DFT results

Task: estimate the PET-OMat-S (machine-learned potential) result for V3S4 [P63/m].
Answer: volume of the unit cell 233.9 Å³ and number of atoms in the cell 14

Task: estimate the PBE result for spinel zinc thiochromite.
Answer: volume of the unit cell (Z = 8) 1004 Å³

Q: What does PBE give for rhombohedral HfFe4Si3 [R-3m, #166]?
A: The volume of the unit cell (hexagonal axes, Z = 3) is 281.3 Å³.

Q: What does r²SCAN give for tetragonal Y3Rh2Au [P4/mmm, #123]?
A: The volume of the unit cell is 126.0 Å³, the number of formula units Z is 1 and the volume per atom is 21.00 Å³.

Q: What does HISS+SOC give for SnHg3S4 [P-43m]?
A: The volume of the unit cell is 216.3 Å³ and the number of formula units Z is 1.

Q: What does PET-OMat-S (machine-learned potential) give for rhombohedral NaBiS2 (sodium bismuth sulfide) [R-3m, #166]?
A: The volume of the unit cell (hexagonal axes) is 292.9 Å³ and the number of atoms in the cell is 12.

Task: estimate the r²SCAN result for trigonal KPbIO6 [P312, #149].
Answer: volume of the unit cell (9 atoms) 151.3 Å³ and volume per atom 16.81 Å³

Task: estimate the r²SCAN result for monoclinic InGaAl2P2SbAs [Cm, #8].
Answer: volume of the unit cell 388.9 Å³ and number of atoms in the cell 16

Task: estimate the PBE result for rhombohedral CoFe [R-3m, #166].
Answer: volume of the unit cell (hexagonal axes, Z = 3) 68.09 Å³

Q: What does r²SCAN give for SrCuAl2 [R3m]?
A: The volume of the unit cell (hexagonal axes) is 275.4 Å³, the number of atoms in the cell is 12 and the volume per atom is 22.95 Å³.

Q: What does PBEsol give for trigonal CdZnSe2 [P3m1, #156]?
A: The volume of the unit cell is 100.8 Å³, the number of formula units Z is 1 and the volume per atom is 25.20 Å³.

Q: What does r²SCAN give for Sr2PtZn [Amm2]?
A: The volume of the unit cell is 229.1 Å³ and the number of atoms in the cell is 8.

Task: estimate the PBEsol result for tetragonal AlScZr2 [P4mm, #99].
Answer: volume of the unit cell 83.15 Å³ and number of formula units Z 1

Q: What does r2SCAN+rVV10 give for trigonal CsLiHgS2 [P3m1, #156]?
A: The volume of the unit cell is 129.4 Å³ and the number of formula units Z is 1.

Q: What does PBE give for C15 ScAl2?
A: The volume of the unit cell is 436.8 Å³ and the number of formula units Z is 8.

Task: estimate the r²SCAN result for monoclinic YFeIn [C2/m, #12].
Answer: volume of the unit cell (12 atoms) 261.7 Å³